Simulation summary

Crystal, Space group, Case, Theory, Remark, Result
matlockite-type strontium fluorochloride, -, "S atom occupying a F lattice site, in the growth that favours it most", r²SCAN with HSE06 band edges, -, "E_f(q = +3, EF = E_VBM) -1.37 eV; E_f(q = +2, EF = E_VBM) -0.76 eV; E_f(q = 0, EF = E_VBM) 2.99 eV; E_f(q = -1, EF = E_VBM) 6.26 eV"
emplectite BiCuS2, -, "interstitial Bi, in the growth that favours it most", r²SCAN+rVV10 with HSE06 band edges, further charges may be stable, "E_f(q = +3, EF = E_VBM) -0.07 eV; E_f(q = +1, EF = E_VBM) 1.32 eV"
wurtzite-stannite Ag2HgSnSe4, -, "missing Hg atom, in the growth that favours it most", r²SCAN+rVV10 with HSE06 band edges, -, "E_f(q = +1, EF = E_VBM) 2.12 eV; E_f(q = 0, EF = E_VBM) 1.29 eV; E_f(q = -1, EF = E_VBM) 1.47 eV; E_f(q = -2, EF = E_VBM) 1.68 eV"
cadmium germanium phosphide chalcopyrite, -, "missing P atom, in the growth that favours it most", r²SCAN with HSE06 band edges, -, "E_f(q = -3, EF = E_VBM) 5.97 eV"
C-type dysprosium oxide, -, "Si atom occupying an O lattice site, in the growth that favours it most", r²SCAN with HSE06 band edges, -, "E_f(q = +4, EF = E_VBM) -9.81 eV; E_f(q = +3, EF = E_VBM) -6.59 eV; E_f(q = +1, EF = E_VBM) 0.70 eV; E_f(q = 0, EF = E_VBM) 4.04 eV; E_f(q = -1, EF = E_VBM) 8.81 eV; E_f(q = -2, EF = E_VBM) 13.57 eV"
Ga4SnSb2Se, "I-42m, No. 121", "C atom occupying a Sb lattice site, in the growth that favours it most", r²SCAN+rVV10 with HSE06 band edges, -, "E_f(q = 0, EF = E_VBM) 1.99 eV; E_f(q = -1, EF = E_VBM) 2.01 eV"
monoclinic Sr2ScSbO6, -, "N atom occupying an O lattice site, site 4e at 0.31 0.23 0.03, in the growth that favours it most", r²SCAN with HSE06 band edges, -, "E_f(q = +1, EF = E_VBM) 1.60 eV; E_f(q = 0, EF = E_VBM) 3.07 eV; E_f(q = -1, EF = E_VBM) 5.37 eV"
Hf2TiS6, C2/m, "Nb on Hf's site, in the growth that favours it most", r²SCAN+rVV10 with HSE06 band edges, -, "E_f(q = +1, EF = E_VBM) -0.31 eV; E_f(q = 0, EF = E_VBM) 0.56 eV"
In2GeS4, Pnma, "Ge vacancy, in the growth that favours it most", r²SCAN with HSE06 band edges, -, "E_f(q = +2, EF = E_VBM) 1.54 eV; E_f(q = -2, EF = E_VBM) 2.23 eV"
ordered Sn0.75Ge0.25O2, "Immm, No. 71", "Sb atom occupying a Sn lattice site, site 2a at 0 0 0, in the growth that favours it most", r²SCAN with HSE06 band edges, further charges may be stable, "E_f(q = +1, EF = E_VBM) -2.87 eV"
RbAgSe4, "P2_12_12_1, No. 19", "Cl atom occupying a Se lattice site, site 4a at 0.19 0.86 0.1, in the growth that favours it most", r²SCAN+rVV10 with HSE06 band edges, -, "E_f(q = +1, EF = E_VBM) 0.78 eV; E_f(q = 0, EF = E_VBM) 1.40 eV; E_f(q = -1, EF = E_VBM) 2.34 eV"
SrSnV2O8, "C2/c, No. 15", "antisite Sn on the Sr sublattice, in the growth that favours it most", r²SCAN with HSE06 band edges, further charges may be stable, "E_f(q = +2, EF = E_VBM) -3.48 eV; E_f(q = +1, EF = E_VBM) -0.70 eV; E_f(q = 0, EF = E_VBM) 1.39 eV"
Sr2YAg5S6, C2/m, "Y on Sr's site, in the growth that favours it most", r²SCAN with HSE06 band edges, further charges may be stable, "E_f(q = +1, EF = E_VBM) -0.14 eV; E_f(q = 0, EF = E_VBM) 2.12 eV"
inverse spinel zinc orthostannate, "Imma, No. 74", "interstitial H, in the growth that favours it most", r²SCAN with HSE06 band edges, -, "E_f(q = +1, EF = E_VBM) -1.37 eV; E_f(q = 0, EF = E_VBM) 1.41 eV"
BaMoO4 (barium molybdate), "P2_1/m, No. 11", "missing O atom, site 2e at 0.8 0.25 0.79, in the growth that favours it most", r²SCAN with HSE06 band edges, further charges may be stable, "E_f(q = +2, EF = E_VBM) -5.55 eV; E_f(q = +1, EF = E_VBM) -2.67 eV; E_f(q = 0, EF = E_VBM) 2.35 eV"
ordered Mg0.75Hg0.25Se, "P-43m, No. 215", "interstitial Se, in the growth that favours it most", r²SCAN+rVV10 with HSE06 band edges, -, "E_f(q = -2, EF = E_VBM) 6.81 eV"
TiSn7O16, "Immm, No. 71", "antisite Ti on the Sn sublattice, site 4i at 0 0 0.25, in the growth that favours it most", r²SCAN with HSE06 band edges, -, "E_f(q = 0, EF = E_VBM) 0.20 eV; E_f(q = -1, EF = E_VBM) 3.94 eV"
ZnSc2S4, Fd-3m, "Sc vacancy, in the growth that favours it most", r²SCAN with HSE06 band edges, further charges may be stable, "E_f(q = +3, EF = E_VBM) 1.79 eV; E_f(q = +2, EF = E_VBM) 2.06 eV; E_f(q = +1, EF = E_VBM) 2.21 eV; E_f(q = -1, EF = E_VBM) 4.20 eV; E_f(q = -3, EF = E_VBM) 6.14 eV"
HgGa4Sb4Te, R3m, "Si on Ga's site, site 3a at 0 0 0.4, in the growth that favours it most", r²SCAN+rVV10 with HSE06 band edges, -, "E_f(q = +1, EF = E_VBM) 0.33 eV; E_f(q = 0, EF = E_VBM) 0.90 eV"
SrSc2(SeO3)4, "P-1, No. 2", "antisite Sc on the Sr sublattice, in the growth that favours it most", r²SCAN with HSE06 band edges, -, "E_f(q = +1, EF = E_VBM) -0.52 eV; E_f(q = 0, EF = E_VBM) 2.93 eV; E_f(q = -1, EF = E_VBM) 5.75 eV"
YCuTe2, "P3m1, No. 156", "N atom occupying a Te lattice site, site 1b at 1/3 2/3 0.75, in the growth that favours it most", r²SCAN+rVV10 with HSE06 band edges, -, "E_f(q = 0, EF = E_VBM) 1.67 eV; E_f(q = -1, EF = E_VBM) 1.69 eV"
TaON (tantalum oxynitride), "C2/m, No. 12", "interstitial O, in the growth that favours it most", r²SCAN with HSE06 band edges, further charges may be stable, "E_f(q = -2, EF = E_VBM) 8.22 eV"
HfO2, P42/nmc, "Hf vacancy, in the growth that favours it most", r²SCAN with HSE06 band edges, -, "E_f(q = +2, EF = E_VBM) 3.71 eV; E_f(q = +1, EF = E_VBM) 4.61 eV; E_f(q = -1, EF = E_VBM) 7.53 eV; E_f(q = -4, EF = E_VBM) 12.85 eV"
2H-molybdenum disulfide, -, "interstitial Co, in the growth that favours it most", r²SCAN+rVV10 with HSE06 band edges, -, "E_f(q = +2, EF = E_VBM) 0.76 eV; E_f(q = +1, EF = E_VBM) 0.57 eV; E_f(q = 0, EF = E_VBM) 1.16 eV; E_f(q = -1, EF = E_VBM) 2.02 eV"
ScNbO4 (scandium niobate), "Pnc2, No. 30", "F atom occupying an O lattice site, site 4c at 0.19 0.21 0.29, in the growth that favours it most", r²SCAN with HSE06 band edges, further charges may be stable, "E_f(q = +1, EF = E_VBM) -3.44 eV; E_f(q = 0, EF = E_VBM) 0.64 eV; E_f(q = -1, EF = E_VBM) 6.09 eV"
Cu3In2GaSe6, "C2, No. 5", "missing Se atom, site 4c at 0.23 0.38 0.49, in the growth that favours it most", r²SCAN with HSE06 band edges, -, "E_f(q = 0, EF = E_VBM) 1.25 eV; E_f(q = -1, EF = E_VBM) 2.69 eV; E_f(q = -2, EF = E_VBM) 4.13 eV"
BaCu2SnS4 (CBTS), "P3_121, No. 152", "La atom occupying a Ba lattice site, in the growth that favours it most", r²SCAN with HSE06 band edges, -, "E_f(q = +1, EF = E_VBM) -0.37 eV"
CdZnSe2, Pmn21, "Se on Cd's site, in the growth that favours it most", r²SCAN+rVV10 with HSE06 band edges, further charges may be stable, "E_f(q = +2, EF = E_VBM) 0.88 eV; E_f(q = +1, EF = E_VBM) 0.98 eV; E_f(q = 0, EF = E_VBM) 1.33 eV; E_f(q = -1, EF = E_VBM) 2.92 eV; E_f(q = -2, EF = E_VBM) 4.38 eV"
KErO2, "R-3m, No. 166", "Ba atom occupying a K lattice site, in the growth that favours it most", r²SCAN with HSE06 band edges, further charges may be stable, "E_f(q = +1, EF = E_VBM) -3.14 eV; E_f(q = -1, EF = E_VBM) 7.26 eV"
Hf2ON2, "I4/mmm, No. 139", "Sm atom occupying a Hf lattice site, in the growth that favours it most", r²SCAN with HSE06 band edges, further charges may be stable, "E_f(q = +1, EF = E_VBM) 4.15 eV; E_f(q = 0, EF = E_VBM) 3.70 eV; E_f(q = -1, EF = E_VBM) 3.79 eV"
hexagonal magnesium boron nitride, -, "Si atom occupying a B lattice site, in the growth that favours it most", r²SCAN with HSE06 band edges, -, "E_f(q = +1, EF = E_VBM) 2.75 eV; E_f(q = 0, EF = E_VBM) 3.28 eV; E_f(q = -1, EF = E_VBM) 4.79 eV"
Cu2GeS3 (copper germanium sulfide), "Imm2, No. 44", "antisite S on the Ge sublattice, in the growth that favours it most", r²SCAN with HSE06 band edges, -, "E_f(q = -2, EF = E_VBM) 4.21 eV"